First-principles data

Formula & Symmetry & Theory & Result \\
\hline
NdFeSi$_3$ & Fmm2 & PBEsol+DMFT & electronic heat capacity coefficient γ 5.280 mJ/(mol K²) \\
Hf2MoSb & P4/mmm & r2SCAN & energy above hull 80 meV/atom; cohesive energy 5.56 eV/atom; states at Fermi level 0.55 per eV per atom; unenhanced Sommerfeld coefficient 5.16 mJ/(mol K²); density 12.04 g/cm³; formation energy with spin-orbit coupling -0.341 eV/atom \\